Calculated properties

Within r²SCAN with spin–orbit coupling, RaPaO$_2$N in P4/mmm, tetragonal is found to have a valence-band spin splitting of 0.00 meV, a spin-splitting coefficient α$_{VB}$ of 0.00 eV Å, a spin-splitting energy ΔE (CB) of 0.00 meV and a k-linear conduction-band spin-splitting coefficient of 0.00 eV Å.

CuMn2S4 in Fd-3m was studied in r2SCAN, where its asymmetry parameter of the electric field gradient at S equals 0.00, its magnitude of the S quadrupole coupling constant equals 1.28 MHz and its highest pure quadrupole resonance frequency of sulfur equals 0.639 MHz.

Ba3MgTaNbO9 in P3m1 (at 300 K) was studied in r2SCAN, where its upper cut-off frequency enclosing 50% of the integrated spectral thermal conductivity κ(ω) for 100 nm grains equals 82 cm^-1 and its upper cut-off frequency enclosing 90% of the integrated spectral thermal conductivity κ(ω) for 100 nm grains equals 327 cm^-1.

Within PET-MAD-S 1.6 (machine-learned potential), BaCdIn3 in I-4m2 (-1% uniaxial strain along [100]) is found to have a lowest zone-center optical phonon frequency (negative if imaginary) of 31.39 cm^-1.

Within PBEsol, a (100)-oriented film of ordered Hf$_{0.5}$Zr$_{0.5}$Zn$_2$ (~8 Å slab cut parallel to the {11-20} planes of the hexagonal parent structure) is found to have a workfunction of 4.48 eV.

SrPb$_2$O$_2$Se in P2$_1$/m, monoclinic was studied in r²SCAN shifted to the HSE06 gap, where its direct absorption edge (α = 1 μm⁻¹) equals 2.82 eV, its computed blueshift of the absorption onset from the bandgap equals 0.22 eV, its direct absorption edge (α = 10 μm⁻¹) equals 2.99 eV, its α$_{direct}$ at λ = 589 nm equals 0.00 per μm and its photovoltaic efficiency limit of a 0.5 μm film from direct optical transitions equals 6.2 %.

Within r2SCAN, ordered Ag$_2$Si$_{0.5}$Ge$_{0.5}$S$_3$ in Cm, monoclinic (pressure: 4 GPa) is found to have a cell length a of 7.097 Å, a length of lattice vector b of 11.13 Å, a unit cell dimension c of 6.145 Å, a density of 4.964 g/cm³, a mean nearest-neighbor separation of 2.231 Å and a minimum distance from Ag to its nearest neighbors of 2.426 Å.

Within BEEF-vdW, Mo$_2$Ga$_2$C in P6$_3$/mmc, hexagonal is found to have a ΔE$_f$ of -0.16 eV/atom.

Within r²SCAN+rVV10, Ag2CuTaTe4 in P-42m is found to have a computed E$_P$ at the smallest direct gap of 0.00 eV.

Sc2In3UTe6 in C2/m was studied in r²SCAN+rVV10, where its EFG tensor eigenvalue V$_{zz}$ for Sc equals -0.52 ×10²¹ V/m², its asymmetry parameter of the electric field gradient at Sc equals 0.72, its magnitude of the Sc quadrupole coupling constant equals 2.75 MHz and its highest pure quadrupole resonance frequency of scandium equals 0.558 MHz.

Within r2SCAN, lithium metavanadate (LiVO$_3$) in R-3, rhombohedral is found to have a median optical transition energy E$_{med}$ of 5.712 eV.

Within r2SCAN, Ag$_2$HgGeTeSe$_3$ in Cm, monoclinic is found to have a ΔE$_f$ of -0.21 eV/atom.

Y2InCl7 in Pnma was studied in r²SCAN with spin–orbit coupling, where its valence-band spin splitting equals 0.00 meV, its spin-splitting coefficient α$_{VB}$ equals 0.00 eV Å, its spin-splitting energy ΔE (CB) equals 0.00 meV and its k-linear conduction-band spin-splitting coefficient equals 0.00 eV Å.

Within r²SCAN+D3(BJ), a (100)-oriented surface of ordered Cd$_{0.2}$Zn$_{0.8}$Se$_{0.2}$Te$_{0.8}$ in Imm2, orthorhombic (slab thickness = 4.3 Å) is found to have a computed band-gap energy of 2.71 eV.

half-Heusler FeZrTe was studied in r2SCAN (remark: signs depend on the cell's orientation), where its SHG coefficient d$_{14}$ equals -45.6 pm/V.

A (201)-oriented surface of Ca$_2$VO$_4$ in Pbam, orthorhombic was studied in r2SCAN, where its surface energy σ equals 0.68 J m-2.

Na$_3$La$_2$NpTe$_6$ in C2/m, monoclinic was studied in r²SCAN+rVV10, where its computed E$_g$ (direct) equals 1.25 eV.

ordered Ta$_{0.25}$Nb$_{0.75}$Au$_2$ in Immm, orthorhombic was studied in HSE06, where its average volume per atom equals 17.1 Å³ per atom.

SrBi$_2$Ta$_2$O$_9$(110) with a MoP(0001) overlayer was studied in r²SCAN+rVV10 with HSE06 band edges (remark: this method failed a lab check: a barrier's change between two metals on one substrate), where its Schottky barrier Φ$_n$ equals 0.94 eV and its Schottky barrier Φ$_p$ equals 2.79 eV.

Na$_4$(O$_2$)F$_5$ in C2/m, monoclinic was studied in r2SCAN, where its shortest O–O distance equals 1.15 Å, its O–F nearest-neighbor distance equals 2.16 Å and its Na–F nearest-neighbor distance equals 2.23 Å.

Within r2SCAN, Ti$_3$Ni$_2$Pd$_2$P$_4$ in Pm, monoclinic is found to have a ρ × λ (worst axis) of 111 ×10⁻¹⁶ Ω m².

Ce(SO$_4$)(OH) in P2$_1$/c, monoclinic was studied in r²SCAN+U, where its per-atom electron population of the occupied Ce(5d) states equals 1.1, its occupied Ce 5d band centre relative to the VBM equals -5.69 eV, its per-atom electron population of the occupied Ce(4f) states equals 1.2, its occupied Ce 4f band centre relative to the VBM equals -0.20 eV, its per-atom electron population of the occupied H(1s) states equals 0.3 and its occupied H 1s band centre relative to the VBM equals -7.08 eV.

Within LDA, HfZr$_3$CN$_3$ in Pm-3m, cubic is found to have a lowest zone-center optical phonon frequency (negative if imaginary) of 172.1 cm^-1.

beryllium monosulfide (BeS) in F-43m, cubic (with the lattice vectors of BeSe) was studied in HLE16, where its mean high-frequency relative permittivity equals 4.274, its n$_∞$ (orientational average) equals 2.067 and its refractive index difference n$_e$ − n$_o$ equals 0.000.

Ba$_2$CrSnO$_6$ in I4/mmm, tetragonal was studied in r²SCAN+U shifted to the HSE06 gap, where its ordinary-ray index of refraction at a wavelength of 589 nm equals 2.39 and its refractive index n in the crystallographic c direction at λ = 589 nm equals 2.16.

W4Se5Te3 in P3m1 was studied in r²SCAN+rVV10 (remark: without LO-TO splitting), where its top zone-centre optical mode equals 301 cm^-1.

MnNi3 in C2/m was studied in r2SCAN, where its ρ × λ (worst axis) equals 12.9 ×10⁻¹⁶ Ω m² and its transport spin polarisation equals 58 %.

Within r²SCAN+rVV10, C$_{12}$H$_{12}$ClNO$_5$ in P2$_1$, monoclinic is found to have a VB1–VB2 splitting of 0.00 eV.

B$_2$PN in I-42d, tetragonal was studied in GFN1-xTB (tight binding), where its incompressibility equals 243 GPa.

Within r2SCAN, trinickel carbide (Ni$_3$C) in P6$_3$22, hexagonal is found to have an elastic shear modulus of 80.2 GPa, a modulus of elasticity in tension of 216 GPa, a negative ratio of transverse to axial strain of 0.35, a density of 8.17 g/cm³, a modulus of hydrostatic compression of 232 GPa and a universal anisotropy index (5G_V/G$_R$ + K$_V$/K$_R$ − 6) of 0.19. In experiments on Ni3C (R-3c), the density is 7.8 g/cm³.

Within r²SCAN with spin–orbit coupling, Sr$_8$CaP$_6$ in R-3, rhombohedral (remark: The undoped crystal's own electrons and holes change the coefficient by 10 μV/K or more up to 10¹⁸ per cm³ at 900 K, and the second set's often at heavier doping and lower temperature too. Those values hang on the gap, and on giving electrons and holes the same relaxation time. r2SCAN usually makes a gap too narrow. HSE06 gives these bands a gap of 1.23 eV) is found to have an intrinsic Seebeck coefficient at 600 K with DOS scattering of -141 μV K⁻¹ and an intrinsic Seebeck coefficient at 900 K with DOS scattering of -150 μV K⁻¹.

Within r2SCAN, a (010)-oriented surface of wurtzite-stannite Cu$_2$MnGeS$_4$ (terminated by 2 S over 2 Cu) is found to have a local moment on the manganese atoms nearest the surface of 4.16 μB.